DFT results

- NaPd6Si4 (sodium palladium silicide) (space group P-6m2): r2SCAN resistivity times mean free path along worst axis 28.0 ×10⁻¹⁶ Ω m²
- Gd2PtAl4Ge2 (gadolinium platinum aluminum germanide) (space group I4/mmm): r2SCAN resistivity times mean free path along worst axis 104 ×10⁻¹⁶ Ω m²
- Nb3Fe8Ir (space group R3m): r2SCAN resistivity times mean free path along worst axis 20.8 ×10⁻¹⁶ Ω m², spin polarisation of current 31 %
- Zr-Ti-Zn compound ZrTi3Zn4 (space group P4/mmm): r2SCAN resistivity times mean free path along worst axis 69.4 ×10⁻¹⁶ Ω m²
- Ti2Pd9Ge (titanium palladium germanide) (space group P4/mmm): r2SCAN resistivity times mean free path along worst axis 79.9 ×10⁻¹⁶ Ω m²
- La2MgPd4Si3 (lanthanum magnesium palladium silicide) (space group P-4m2): r2SCAN resistivity times mean free path along worst axis 39.8 ×10⁻¹⁶ Ω m²
- Y3Zn11 (space group Immm): r2SCAN resistivity times mean free path along worst axis 22.0 ×10⁻¹⁶ Ω m²
- VCoSi (space group P21/m): r2SCAN resistivity times mean free path along worst axis 129 ×10⁻¹⁶ Ω m²
- As4HfNi3PdTiZr (space group Pm): r2SCAN resistivity times mean free path along worst axis 258 ×10⁻¹⁶ Ω m²
- Pt2AlSi (platinum aluminum silicide) (space group P2_1/m): r2SCAN resistivity times mean free path along worst axis 16.5 ×10⁻¹⁶ Ω m²
- MgPtTaO6 (magnesium platinum tantalum oxide) (space group P4_2nm): r2SCAN resistivity times mean free path along worst axis 92.9 ×10⁻¹⁶ Ω m², spin polarisation of current -97 %
- Y-Pt-Zn compound YPtZn3 (space group P2_1/m): r2SCAN resistivity times mean free path along worst axis 18.9 ×10⁻¹⁶ Ω m²